| compound | functional | remark | Allen-Feldman thermal conductivity at 300 K [W/mK] | thermal diffusivity α at 300 K [mm²/s] |
|---|---|---|---|---|
| amorphous Ta-Y-Zr-O (cation ratio Ta:Y:Zr = 58:34:8) | r2SCAN+rVV10 | a learned potential made the glass; this method failed its lab check; its conductivities tend to be low | 0.769 | 0.327 |
| amorphous germanium-silicon-selenium-sulfur (19 at.% Ge, 28 at.% Si, 40 at.% Se and 13 at.% S) | r2SCAN+rVV10 | a learned potential made the glass; this method failed its lab check; its conductivities tend to be low | 0.183 | 0.136 |
| amorphous antimony-tellurium (37 at.% Sb and 63 at.% Te) | r2SCAN+rVV10 | a learned potential made the glass; this method failed its lab check; its conductivities tend to be low | 0.171 | 0.148 |
| amorphous germanium-antimony-selenium (33 at.% Ge, 20 at.% Sb and 47 at.% Se) | r2SCAN+rVV10 | a learned potential made the glass; this method failed its lab check; its conductivities tend to be low | 0.178 | 0.126 |
| amorphous germanium-tellurium-selenium (20 at.% Ge, 72 at.% Te and 8 at.% Se) | r2SCAN+rVV10 | a learned potential made the glass; this method failed its lab check; its conductivities tend to be low | 0.128 | 0.111 |
| amorphous Sn-Ga-Zn-O (cation ratio Sn:Ga:Zn = 34:33:33) | r2SCAN+rVV10 | a learned potential made the glass; this method failed its lab check; its conductivities tend to be low | 0.819 | 0.314 |
| amorphous Hf50Sc50 oxide | r2SCAN+rVV10 | a learned potential made the glass; this method failed its lab check; its conductivities tend to be low | 0.917 | 0.356 |
| amorphous germanium-arsenic-tellurium (24 at.% Ge, 36 at.% As and 40 at.% Te) | r2SCAN+rVV10 | a learned potential made the glass; this method failed its lab check; its conductivities tend to be low | 0.141 | 0.109 |
| amorphous In66Ga24Sn10 oxide | r2SCAN+rVV10 | a learned potential made the glass; this method failed its lab check; its conductivities tend to be low | 0.813 | 0.321 |
| amorphous germanium-silicon-selenium (43 at.% Ge, 24 at.% Si and 33 at.% Se) | r2SCAN+rVV10 | a learned potential made the glass; this method failed its lab check; its conductivities tend to be low | 0.252 | 0.165 |
| amorphous Mg-doped Al2O3 (9 cation % Mg) | r2SCAN+rVV10 | a learned potential made the glass; this method failed its lab check; its conductivities tend to be low | 1.56 | 0.622 |
| amorphous Al52Si35Hf13 oxide | r2SCAN+rVV10 | a learned potential made the glass; this method failed its lab check; its conductivities tend to be low | 0.957 | 0.444 |
| amorphous Si36N35C29 at 2.756 g/cm³ | r2SCAN+rVV10 | a learned potential made the glass; this method failed its lab check; its conductivities tend to be low | 1.32 | 0.656 |
| amorphous (Sn0.71Hf0.29)O2 | r2SCAN+rVV10 | a learned potential made the glass; this method failed its lab check; its conductivities tend to be low | 0.810 | 0.329 |